SnZnZr$_6$ in No. 187 by DFT-r2SCAN → relative mass taken up as H$_2$ in the first step 0.51 %